Calculated properties

Crystal; Functional; Work of separation [J/m²]; Shortest nearest-neighbor distance across the interface [Å]; Interface dipole [eV]
LaCuOS(001) on top of ScPtSb(100); r2SCAN+rVV10; 1.44; 2.37; -0.12
F-43m ZnSe(100) on I-42d CuBS2(110); r2SCAN+rVV10; 0.320; 2.38; 0.591